First-principles data

| Formula | Space group | Method | Result |
|---|---|---|---|
| orthorhombic Sb2Se3 | No. 62 | optB88-vdW | cell volume V (20 atoms) 564.6 Å³ |
| SrCo2Sn2 | No. 139 | r2SCAN+rVV10 | cell volume V (Z = 2) 206.3 Å³ |
| Co2RuO4 | No. 74 | DFT-PBE | cell volume V 285.5 Å³; number of formula units Z 4; volume per atom 10.20 Å³ |
| rock-salt AlN | - | PET-OMAD-S (machine-learned potential) | cell volume V (8 atoms) 66.28 Å³ |
| Zn4S3Te | R3m | HISS+SOC | cell volume V (hexagonal axes) 519.8 Å³; number of atoms in the cell 24; volume per atom 21.66 Å³ |
| MnFeAl2 | No. 119 | DFT (r2SCAN) | cell volume V (8 atoms) 106.6 Å³ |
| BaAlBO4 | Cm | r2SCAN+rVV10 | cell volume V (Z = 2) 187.7 Å³ |
| La3Ir2PtZn3 | No. 189 | DFT (r2SCAN) | cell volume V (Z = 1) 189.5 Å³ |